PBEsol+DMFT run on TiTaB3 [Cmcm], (001)-oriented surface, 7.7 Å thick finished: electronic heat capacity coefficient γ = 5.720 mJ/(mol K²)
DFT-r2SCAN run on CaMg2Ge2 [P4/nmm] finished: energy above hull = 98 meV/atom, cohesive energy = 3.07 eV/atom, states at Fermi level = 0.25 per eV per atom, unenhanced Sommerfeld coefficient = 2.90 mJ/(mol K²), density = 3.48 g/cm³
PBEsol+DMFT run on Zr6VGa2 [P-62m] finished: electronic heat capacity coefficient γ = 20.088 mJ/(mol K²)
r²SCAN, harmonic, at constant volume run on Hf4AsN4Te [P2/m] finished: harmonic heat capacity at 298 K by r2SCAN = 202 J/(mol K)
PBEsol+DMFT run on FeSi2, (110) film, about 8 Å thick, with Co for the outermost Fe finished: electronic heat capacity coefficient γ = 6.765 mJ/(mol K²)
DFT-r2SCAN run on scheelite-type scandium orthovanadate (ScVO4) finished: lowest optical phonon at the zone centre (negative if imaginary) = 180.0 cm⁻¹, mean linear thermal expansion coefficient at 300 K = 6.618 10⁻⁶/K, mean Grüneisen parameter at 300 K = 1.192, heat capacity at constant pressure at 300 K = 109.50 J/(mol K), entropy at 298.15 K = 99.12 J/(mol K); vs measured: ScVO4 (zircon, I41/amd): linear thermal expansion coefficient 3.9 10⁻⁶/K (along a, 293 to 1473 K, high-temperature XRD)
DFT-r2SCAN run on YbCo2 [Fd-3m] finished: energy above hull = 0.0 meV/atom, cohesive energy = 3.88 eV/atom, states at Fermi level = 1.10 per eV per atom, unenhanced Sommerfeld coefficient = 7.77 mJ/(mol K²), density = 10.77 g/cm³, formation energy with spin-orbit coupling = -0.090 eV/atom
DFT-r2SCAN run on NaTlS2 [R-3m] finished: vibrational entropy (50 K) = 20.4 J/(mol K), vibrational entropy (100 K) = 55.2 J/(mol K), vibrational entropy (200 K) = 110.4 J/(mol K), vibrational entropy (298 K) = 147.2 J/(mol K), vibrational entropy (600 K) = 215.2 J/(mol K), vibrational entropy (1000 K) = 265.6 J/(mol K)
r²SCAN+rVV10 run on Rb2PtSe2 [Immm] finished: vibrational entropy (50 K) = 39.5 J/(mol K), vibrational entropy (100 K) = 95.5 J/(mol K), vibrational entropy (200 K) = 171.0 J/(mol K), vibrational entropy (298 K) = 218.5 J/(mol K), vibrational entropy (600 K) = 304.0 J/(mol K), vibrational entropy (1000 K) = 367.5 J/(mol K)
DFT-r2SCAN run on Cr5SnS8 [Cm] finished: energy above hull = 53 meV/atom, cohesive energy = 4.08 eV/atom, states at Fermi level = 0.18 per eV per atom, unenhanced Sommerfeld coefficient = 5.9 mJ/(mol K²), density = 4.05 g/cm³, formation energy with spin-orbit coupling = -0.912 eV/atom
PBEsol+DMFT run on Ti2TaAl3 [Cmmm], -3.6% uniaxial strain along [100] finished: electronic heat capacity coefficient γ = 10.992 mJ/(mol K²)
DFT-r2SCAN run on La4RhPd3 [Pmm2] finished: energy above hull = 3 meV/atom, cohesive energy = 5.02 eV/atom, states at Fermi level = 0.64 per eV per atom, unenhanced Sommerfeld coefficient = 12.08 mJ/(mol K²), density = 8.09 g/cm³
PBEsol+DMFT at 600 K with a fixed double counting run on Ti4PdCu [P4/mmm], double counting: fixed, bands: pbesol, kelvin: 600 finished: magnetic ions' share of the states at the poorer edge of the gap by DMFT, taken as 0 if there is no gap or a wide band sets it = 0.00 %, electronic heat capacity coefficient by DMFT = 6.72 mJ/(mol K²)
DFT-r2SCAN run on KCu4As2 [R-3m] finished: energy above hull = 0.0 meV/atom, cohesive energy = 3.39 eV/atom, states at Fermi level = 0.28 per eV per atom, unenhanced Sommerfeld coefficient = 4.62 mJ/(mol K²), density = 5.90 g/cm³
r²SCAN+rVV10 run on YZnTe2 [Amm2] finished: energy above hull = 109 meV/atom, cohesive energy = 3.84 eV/atom, states at Fermi level = 0.20 per eV per atom, unenhanced Sommerfeld coefficient = 1.84 mJ/(mol K²), density = 6.53 g/cm³, formation energy with spin-orbit coupling = -1.073 eV/atom
DFT-r2SCAN run on RhCu3 [C2/m] finished: energy above hull = 37 meV/atom, cohesive energy = 4.24 eV/atom, states at Fermi level = 0.52 per eV per atom, unenhanced Sommerfeld coefficient = 4.92 mJ/(mol K²), density = 10.01 g/cm³
PBEsol+DMFT run on CaRu2S5O [Cm], ε_[100] = +2%, uniaxial finished: electronic heat capacity coefficient γ = 10.584 mJ/(mol K²)
PBEsol+DMFT run on PtNi6Au [P4/mmm], under biaxial strain of -2.25% in the (001) plane, other dimensions fixed finished: electronic heat capacity coefficient γ = 87.76 mJ/(mol K²)
DFT-r2SCAN run on Sc6MgNi5 [Cmmm] finished: energy above hull = 53 meV/atom, cohesive energy = 4.44 eV/atom, states at Fermi level = 0.66 per eV per atom, unenhanced Sommerfeld coefficient = 18.6 mJ/(mol K²), density = 4.91 g/cm³
r²SCAN+rVV10 run on Cs2Ce2ScS6 [C2/m] finished: energy above hull = 24 meV/atom, cohesive energy = 5.06 eV/atom, states at Fermi level = 0.94 per eV per atom, unenhanced Sommerfeld coefficient = 24.3 mJ/(mol K²), density = 3.81 g/cm³
DFT-r2SCAN run on Pt2Al3 with Zn on 1 of 12 Al sites finished: volume change on forming from the elements = 2.27 %, heat of formation = -1.04 eV/atom, energy above competing phases = 0.00018 eV/atom
DFT-r2SCAN run on ScZr2Al [I-4m2] finished: energy above hull = 51 meV/atom, cohesive energy = 5.00 eV/atom, states at Fermi level = 0.57 per eV per atom, unenhanced Sommerfeld coefficient = 5.36 mJ/(mol K²), density = 5.00 g/cm³
PBEsol+DMFT run on CoCu7 [Fmmm] finished: electronic heat capacity coefficient γ = 69.512 mJ/(mol K²)
DFT-r2SCAN run on ordered Ba0.5Sr0.5Pt4B [P6/mmm] finished: energy above hull = 59 meV/atom, cohesive energy = 5.78 eV/atom, states at Fermi level = 0.43 per eV per atom, unenhanced Sommerfeld coefficient = 6.06 mJ/(mol K²), density = 14.64 g/cm³, formation energy with spin-orbit coupling = -0.609 eV/atom
r²SCAN+rVV10 run on La2MgRu [Cmcm] finished: energy above hull = 81 meV/atom, cohesive energy = 4.41 eV/atom, states at Fermi level = 0.72 per eV per atom, unenhanced Sommerfeld coefficient = 6.76 mJ/(mol K²), density = 5.74 g/cm³
DFT-r2SCAN run on ZrCu4Zn8 [I4/mmm] finished: energy above hull = 0.0 meV/atom, cohesive energy = 2.73 eV/atom, states at Fermi level = 0.32 per eV per atom, unenhanced Sommerfeld coefficient = 9.8 mJ/(mol K²), density = 8.09 g/cm³
DFT-r2SCAN run on La8Ir2Pt3 [C2/m] finished: energy above hull = 29 meV/atom, cohesive energy = 5.72 eV/atom, states at Fermi level = 0.78 per eV per atom, unenhanced Sommerfeld coefficient = 23.9 mJ/(mol K²), density = 8.13 g/cm³, formation energy with spin-orbit coupling = -0.861 eV/atom
r²SCAN+rVV10 run on BiSnSe [Cm] finished: energy above hull = 66 meV/atom, cohesive energy = 3.16 eV/atom, states at Fermi level = 0.016 per eV per atom, unenhanced Sommerfeld coefficient = 0.12 mJ/(mol K²), density = 7.44 g/cm³, formation energy with spin-orbit coupling = -0.247 eV/atom
PBEsol+DMFT run on ordered BaTa0.5Nb0.5O3 [Fm-3m] finished: electronic heat capacity coefficient γ = 4.480 mJ/(mol K²)
PBEsol+DMFT run on CoPt3Ni2 [C2/m] finished: electronic heat capacity coefficient γ = 63.96 mJ/(mol K²)
PBEsol+DMFT run on Hf4NbC5 [I4/m] finished: electronic heat capacity coefficient γ = 4.88 mJ/(mol K²)
r²SCAN+rVV10 run on SrLa5Se6 [C2/m] finished: energy above hull = 22 meV/atom, cohesive energy = 5.55 eV/atom, states at Fermi level = 0.51 per eV per atom, unenhanced Sommerfeld coefficient = 14.5 mJ/(mol K²), density = 6.13 g/cm³